First-principles data

In2GaAlP4 (P3m1)
functional: PBEsol0
theoretical Eg: 2.13 eV
lab value: Al0.25Ga0.25In0.5P (alloy, F-43m): band gap 2.25 eV (disordered alloy, at direct-indirect crossover composition)

LaYCu3 (Cmcm)
functional: r2SCAN meta-GGA
theoretical Eg: 0.00 eV

gadolinium(III) iodide (GdI3) (R-3)
functional: r2SCAN+rVV10
theoretical Eg: 2.54 eV

SrBi2O4 (I41)
functional: HSE06 hybrid DFT
theoretical Eg: 3.50 eV

Pb2CdS2Se (Imm2), [001], [100] shear strain component = +1.5%
functional: DD-r2SCANH+SOC
theoretical Eg: 0.88 eV

diamond-cubic germanium (Fd-3m)
functional: HSE06 hybrid DFT
theoretical Eg: 0.77 eV

La4ZrPb3O4 (I4mm)
functional: r2SCAN meta-GGA
theoretical Eg: 0.00 eV

LiSrMgGaSe4 (I-4)
functional: r2SCAN meta-GGA
theoretical Eg: 3.02 eV

Cd3In4Al (I4/mmm)
functional: r2SCAN+rVV10
theoretical Eg: 0.00 eV

Ca3EuI8 (R-3m)
functional: HSE06 hybrid DFT
theoretical Eg: 3.24 eV

C10H10I2N2Pd (C2/m)
functional: revM06
theoretical Eg: 4.65 eV

SeOCl2 (P21/c)
functional: HSE06 hybrid DFT
theoretical Eg: 4.34 eV

Cs3Bi2I6Cl3 (P-3m1)
functional: HSE06, corrected for spin-orbit coupling
theoretical Eg: 2.05 eV
lab value: optical gap 2.07 eV

Pb2Hg4Se3S3 (P1), +3% biaxial strain in the (001) plane, other dimensions held
functional: WC
theoretical Eg: 1.31 eV

Sb2AsSe2 (C2/m)
functional: HSE06 hybrid DFT
theoretical Eg: 0.32 eV

C6H15N3O7 (P21), P = 0.5 GPa
functional: HISS
theoretical Eg: 6.24 eV